Formula & Symmetry & Case & Method & Remark & Result \\
\hline
Rb$_{4}$Au$_{6}$S$_{5}$ & #190 & - & r2SCAN+rVV10 & - & calculated bandgap energy 1.82 eV \\
amorphous As30Te26S24Se20 & - & - & r2SCAN+rVV10 & a learned potential made the glass; its conductivities tend to be high & minimum thermal conductivity κ$_{min}$ at 300 K from the Cahill model 0.27 W/m·K; Cahill–Pohl κ$_{min}$ in the high-temperature limit 0.27 W/m·K; longitudinal sound velocity 2.26 km/s; shear-wave velocity V$_{S}$ 1.20 km/s \\
Ce(CN$_{2}$)Cl & #11 & - & r2SCAN & - & energy above the convex hull 0.0 meV atom⁻¹; atomisation energy per atom 5.90 eV/atom; mass per unit volume 4.56 g/cm3 \\
RuTaO4 & I41md & - & HSE06 & - & elastic modulus C$_{44}$ 101.2 GPa; maximum site-projected spin moment 0.700 μ_B; Poisson's ratio (Hill) 0.325; polycrystalline longitudinal elastic wave velocity v$_{l}$ 6.783 km/s; transverse elastic wave velocity in the polycrystal 3.453 km/s; Θ$_{D}$ (elastic) 515.0 K \\
Ac2NI2Cl & Ibam & at 600 K & r2SCAN+rVV10 & - & median group velocity of heat-carrying phonons along the direction of lowest thermal conductivity 1.1 km/s; median τ of heat-carrying phonons along the direction of lowest κ 5.1 ps \\
Y$_{6}$Cd$_{2}$AlIn$_{3}$ & #107 & - & r2SCAN & - & mean density of states in a window of roughly ±0.4 eV centred on E$_{F}$ 0.580 states/eV per atom \\
YPtB$_{4}$ & #139 & - & r2SCAN & - & shortest B–B bond length 1.68 Å; Pt–B nearest-neighbor distance 2.21 Å; Y–B nearest-neighbor distance 2.85 Å \\
double perovskite Ba$_{2}$InTaO$_{6}$ & - & Ta-site vacancy & r2SCAN with HSE06 band edges & - & zero-phonon energy for electron capture at a centre of charge -1 3.61 eV; E$_{rel}$ (e⁻ capture at q = -1) 2.59 eV; mean phonon energy of the q → q − 1 electron-capture transition with q = -1 43 meV; lower bound on the Huang–Rhys factor S for electron capture in charge state -1 59.9; classical electron capture barrier ΔE$_{b}$ (initial charge -1) 0.10 eV; luminescence band maximum for radiative capture of an electron by the defect with charge -1 1.03 eV \\
SrAu$_{3}$ & #47 & - & r2SCAN & - & number of 5d electrons per gold atom in filled states 9.8; E$_{F}$-referenced center of mass of the occupied Au 5d partial DOS -4.27 eV \\
LaAgZnAs2 & P3m1 & electrons & HSE06 + spin-orbit coupling & - & max. power factor/τ (Seebeck magnitude ≥ 100 μV/K, T = 300 K) 13 ×10¹⁰ W/(m K² s) \\
YNi$_{4}$ & #12 & - & r2SCAN + spin-orbit coupling & - & magnetic anisotropy energy density 0.12 MJ/m³; magnetic anisotropy energy (MAE) 0.013 meV per magnetic atom; spin magnetization 0.20 T \\
pseudowollastonite-type SrSiO$_{3}$ & - & Cu on the Si site (site 2 of 2), 1 in 6 & PBEsol+DMFT & - & largest long-lived d-shell local moment in the paramagnetic state 0.178 μ_B; max. d-shell μ$_{inst}$ 0.824 μ_B \\
orthorhombic MoO$_{3}$(100)/tetragonal BaTiO$_{3}$(110) interface & - & - & r2SCAN+rVV10 & - & work of separation (WoS) 0.325 J m⁻²; shortest distance across the interface 2.80 Å; interfacial dipole 0.316 eV \\
C4H6Ag2Mo4N6O13 & P-1 & - & r2SCAN+rVV10 & - & energy above the convex hull 154 meV atom⁻¹; atomisation energy per atom 5.04 eV/atom; mass per unit volume 3.95 g/cm3 \\
TlBiSe$_{2}$ & #166 & temperature: 600, bands: hse06, doping: 19 & Boltzmann transport at a constant relaxation time (r2SCAN's bands fitted to HSE06's, with spin-orbit coupling) & - & CRTA Seebeck coefficient α at n$_{h}$ = 10¹⁹ cm⁻³ and T = 600 K 222 μV K⁻¹; conductivity effective mass m*$_{c}$ for 10¹⁹ cm⁻³ p-type doping at 600 K 0.24 m₀; complexity factor at 600 K under 10¹⁹ cm⁻³ hole doping 1.5; power factor S²σ at optimal hole doping at 600 K for a relaxation time of 10 fs 41.4 μW/(cm K²); p-type PF_max (best axis, 600 K, τ = 10 fs) 43.5 μW/(cm K²); peak σS² along the most favourable axis relative to σS² along the least favourable axis at equal p-type doping (600 K) 1.2 \\
Hf$_{3}$MnAl$_{3}$Ge$_{2}$ & #189 & - & r2SCAN & metallic, and in good metals electrons carry most of the heat & bulk-to-shear modulus ratio 1.51; longitudinal elastic wave velocity (v$_{l}$) 5.22 km/s; transverse acoustic velocity 3.09 km/s; average elastic wave velocity v$_{m}$ 3.42 km/s; Θ$_{D}$ 399 K; glass limit of κ$_{lat}$ 0.97 W/m·K \\
Ti$_{2}$VPt$_{9}$ & #123 & - & r2SCAN & - & N(E$_{F}$) with SOC 0.43 per eV per atom; cohesive energy E$_{c}$ including the spin-orbit interaction 5.79 eV/atom \\
ErPt$_{3}$ on top of 4H-SiC(0001) & - & - & r2SCAN with HSE06 band edges & this method failed its lab check; 4f levels left out & φ$_{Bn}$ 1.50 eV; φ$_{Bp}$ 1.63 eV \\
HfTe$_{4}$ & #11 & carriers: holes & HSE06 with spin-orbit coupling where it matters, at 300 K & - & density of states effective mass of holes calculated with the HSE06 hybrid functional 0.37 m₀ \\
Ba$_{6}$ScPbO$_{2}$ & #123 & P4/mmm order with 33% unlike pairs & WC & - & mean density of states in a window of roughly ±0.4 eV centred on E$_{F}$ 1.057 states/eV per atom \\
ScPd$_{2}$Ga$_{3}$ & #191 & - & r2SCAN & - & shear modulus G 60.2 GPa; modulus of elasticity 156 GPa; ν 0.30; mass per unit volume 7.85 g/cm3; bulk modulus under hydrostatic loading 128 GPa; universal elastic anisotropy index 0.14 \\
LaPtAu & Imm2 & - & r2SCAN & - & CIELAB lightness L* 71; CIELAB a* 1; CIELAB yellow-blue coordinate b* -4; C* value in CIELAB color space 4 \\
Hf$_{3}$S$_{5}$Te & #157 & sheet, 1 layer & r2SCAN+D3(BJ) & - & cleavage energy E$_{cl}$ 0.29 J m⁻² \\
Ba$_{3}$Ga$_{4}$ & #71 & - & r2SCAN & the magnetic order is undecided & maximum local magnetic moment 0.02 μ_B; saturation magnetic polarisation J$_{s}$ 0.02 T; absolute spin polarisation at the Fermi level 9 % \\
CaFeF$_{5}$ & #14 & - & r2SCAN+U & - & average Bader volume per Ca atom 11.8 Å^3; average Bader volume per Fe atom 7.2 Å^3; average Bader volume per F atom 15.9 Å^3 \\
PbGa$_{2}$NpCl$_{8}$ & #10 & - & r2SCAN+rVV10 & - & Np–Cl nearest-neighbor distance 2.55 Å; Ga–Cl nearest-neighbor distance 2.72 Å; Pb–Cl nearest-neighbor distance 2.85 Å \\
SrHg$_{2}$In$_{2}$ & #139 & - & r2SCAN & - & magnitude of the In quadrupole coupling constant 120 MHz; In NQR frequency ν$_{NQR}$ (highest line) 20.0 MHz \\
NaCaAsO$_{4}$ & #82 & - & r2SCAN & - & conduction-band effective mass 0.52 m₀ \\
a-Sc$_{0.6}$Tb$_{0.4}$O$_{1.5}$ in contact with Si & - & - & r2SCAN with hybrid band edges & a learned potential made the glass; this method failed its lab check; 4f levels left out & electron barrier from the semiconductor into the insulator 1.682 eV; hole barrier from the semiconductor into the insulator 2.811 eV \\
Ba$_{3}$V$_{2}$O$_{8}$ & #166 & N on the O site, site 6c at 0 0 0.33 & r2SCAN with HSE06 band edges & further charges may be stable & (2+/3+) charge transition level above the VBM 1.59 eV; (2+/3+) charge transition level below the CBM 3.79 eV; (1+/2+) charge transition level above the VBM 1.79 eV; (1+/2+) charge transition level below the CBM 3.59 eV; (0/1+) charge transition level above the VBM 2.31 eV; (0/1+) charge transition level below the CBM 3.07 eV \\
Sc3Sn4B & P-1 & - & r2SCAN & - & atomic volume 21.1 Å³ per atom \\
BaSr$_{3}$Zr$_{4}$O$_{12}$ & #6 & - & r2SCAN & - & energy above the convex hull 9 meV atom⁻¹; atomisation energy per atom 6.80 eV/atom; mass per unit volume 5.62 g/cm3 \\